First-principles data

With r2SCAN meta-GGA, we obtain for ScNiSi (Pnma) an rms atomic displacement of scandium per Cartesian direction at 298 K of 0.072 Å, an rms atomic displacement of nickel per Cartesian direction at 298 K of 0.078 Å and an rms atomic displacement of silicon per Cartesian direction at 298 K of 0.072 Å. With r2SCAN meta-GGA, we obtain for Pb3 S1 Zr5 (P6<sub>3</sub>/mcm, #193) an electronic density of states at the Fermi level N(E<sub>F</sub>) of 0.43 per eV per atom. With r2SCAN meta-GGA, we obtain for a neutral Nd vacancy in dhcp Nd (P63/mmc) (site 2a at 0 0 0, Nd-rich) a formation energy before geometry optimization of 1.81 eV. Calculations on a V<sub>O</sub> center in zircon-type yttrium orthoarsenate (I4<sub>1</sub>/amd, #141) with r2SCAN with HSE06 band edges (remark: further charges may be stable) yield a ZPL energy for electron capture by the +1 charge state of 4.30 eV, a relaxation energy for electron capture in charge state +1 of 1.15 eV, a mean phonon energy of the q → q − 1 electron-capture transition with q = +1 of 67 meV, a lower bound on the electron–phonon coupling strength (Huang–Rhys S) for electron capture at defect charge +1 of 17.1, a classical barrier for electron capture by multiphonon emission at a center of charge +1 of 2.16 eV and an emission peak energy for radiative electron capture in charge state +1 of 3.15 eV. Calculations on In5 Ir3 La2 (Cmc2<sub>1</sub>, #36) with r2SCAN meta-GGA yield an E<sub>f</sub> of -0.60 eV per atom. Calculations on Ga1 Pd2 Y3 (P4/mmm, #123) with PET-OMat-S (machine-learned potential) yield a bulk modulus K of 78 GPa. With HSE06 hybrid DFT, we obtain for Au1 Rb1 Se1 (Cmcm, #63) an electronic contribution to the dielectric constant of 4.40, an optical refractive index of 2.10, a refractive index anisotropy (Δn) of 0.458, a R (below E<sub>g</sub>) of 0.126 and an electronic polarizability of 11.9 Å³ per formula unit. With r2SCAN meta-GGA, we obtain for Cd1 Te3 Zn2 (Cc, #9) an E<sub>f</sub> of -0.56 eV per atom.